{"formula": "SnAlFe6C2", "sg": "P4/mmm, tetragonal", "case": "P4/mmm ordering, 67% unlike pairs", "xc": "DFT-HSE06", "calculated Eg [eV]": 0.0}
{"formula": "Rb2NaRhI2Br4", "sg": "C2/m", "xc": "DFT-PBEsol", "compression modulus [GPa]": 10}
{"formula": "Tc2Ba4Na2O11", "sg": "Amm2, orthorhombic", "xc": "DFT-r2SCAN", "average QTAIM atomic volume of Na [Å^3]": 8.1, "average QTAIM atomic volume of Ba [Å^3]": 23.6, "average QTAIM atomic volume of Tc [Å^3]": 9.6, "average QTAIM atomic volume of O [Å^3]": 14.7}
{"formula": "alpha-titanium nitride iodide", "case": "free holes", "xc": "r2SCAN with spin–orbit coupling", "remark": "The undoped crystal's own electrons and holes change the coefficient by 10 μV/K or more up to 10¹⁹ per cm³ at 300 K, up to 10²⁰ at 600 K and up to 10²⁰ at 900 K, and the second set's often at heavier doping and lower temperature too. Those values, of which some even have their sign reversed, hang on the gap, and on giving electrons and holes the same relaxation time. r2SCAN usually makes a gap too narrow. HSE06 gives these bands a gap of 0.47 eV", "Seebeck coefficient (1e+18 cm⁻³ doping, 300 K) [μV/K]": -17, "Seebeck coefficient (1e+19 cm⁻³ doping, 300 K) [μV/K]": 80, "Seebeck coefficient (1e+20 cm⁻³ doping, 300 K) [μV/K]": 70, "Seebeck coefficient (1e+21 cm⁻³ doping, 300 K) [μV/K]": 68}